DFT results

Crystal, Symmetry, Functional, Net magnetic moment [μB per atom]
Pd3Pt3Zn, P6_3/m, DFT (r2SCAN), 0.18